First-principles data

| formula | symmetry | method | result |
|---|---|---|---|
| MgMn₂(BO₃)₂ | #148 | r²SCAN+U | average vibrational frequency of the magnesium atoms 323 1/cm; average vibrational frequency of the manganese atoms 186 1/cm; average vibrational frequency of the boron atoms 893 1/cm; average vibrational frequency of the oxygen atoms 495 1/cm |
| GeTa₂O₆ | #9 | DFT-r2SCAN | average vibrational frequency of the germanium atoms 175 1/cm; average vibrational frequency of the tantalum atoms 181 1/cm; average vibrational frequency of the oxygen atoms 445 1/cm |
| PtSe₂F | #2 | r²SCAN+rVV10 | average vibrational frequency of the platinum atoms 134 1/cm; average vibrational frequency of the selenium atoms 181 1/cm; average vibrational frequency of the fluorine atoms 235 1/cm |
| perovskite TlCoF₃ | - | r²SCAN+U | DOS-weighted average phonon frequency ωav 193 1/cm; ΘD from the first moment of the phonon DOS 371 K; widest gap in the phonon density of states 0 1/cm; energy of zero-point lattice vibrations 36.0 meV atom⁻¹; constant-volume specific heat (Cv, 298 K) 0.356 J/g·K |
| YBO₂Se | #36 | DFT-r2SCAN | average vibrational frequency of the yttrium atoms 156 1/cm; average vibrational frequency of the boron atoms 927 1/cm; average vibrational frequency of the oxygen atoms 533 1/cm; average vibrational frequency of the selenium atoms 132 1/cm |
| ordered Ga₁.₅Al₀.₅O₃ | #2 | DFT-r2SCAN | average vibrational frequency of the gallium atoms 252 1/cm; average vibrational frequency of the aluminum atoms 405 1/cm; average vibrational frequency of the oxygen atoms 505 1/cm |
| HfZrON₂ | #107 | DFT-r2SCAN | average vibrational frequency of the hafnium atoms 171 1/cm; average vibrational frequency of the zirconium atoms 246 1/cm; average vibrational frequency of the oxygen atoms 372 1/cm; average vibrational frequency of the nitrogen atoms 537 1/cm |
| Na₄MgGe₂Se₆ | #5 | DFT-r2SCAN | average vibrational frequency of the sodium atoms 136 1/cm; average vibrational frequency of the magnesium atoms 182 1/cm; average vibrational frequency of the germanium atoms 208 1/cm; average vibrational frequency of the selenium atoms 126 1/cm |
| CaMn₂P₂ | #164 | DFT-r2SCAN | average vibrational frequency of the calcium atoms 178 1/cm; average vibrational frequency of the manganese atoms 176 1/cm; average vibrational frequency of the phosphorus atoms 263 1/cm |
| PbCN2 | Pnma | r²SCAN+rVV10 | average vibrational frequency of the lead atoms 74 1/cm; average vibrational frequency of the carbon atoms 830 1/cm; average vibrational frequency of the nitrogen atoms 526 1/cm |
| Zr₆C₃N₂ | #12 | DFT-r2SCAN | average vibrational frequency of the zirconium atoms 209 1/cm; average vibrational frequency of the carbon atoms 549 1/cm; average vibrational frequency of the nitrogen atoms 454 1/cm |
| Mn5Si3-type Y₅Si₃ | - | DFT-r2SCAN | average vibrational frequency of the yttrium atoms 130 1/cm; average vibrational frequency of the silicon atoms 233 1/cm |